- NdHO (neodymium hydride oxide) [P-62m]: r2SCAN meta-GGA unit-cell volume (Z = 3) 109.4 Å³
- CuSr2LiH6 [Fm-3m]: r2SCAN+rVV10 cell volume (Z = 4) 425.6 Å³, volume per atom 10.64 Å³